Calculated properties

According to r²SCAN+U, Fe7Si4O16 (P21/c, monoclinic) has a unit-cell volume of 592.9 Å³, a number of atoms in the cell of 54 and a volume per atom of 10.98 Å³.
According to HSE06, Li3AlCl6 (R3, rhombohedral) has a volume of the unit cell (hexagonal axes) of 578.7 Å³ and a number of formula units Z of 3.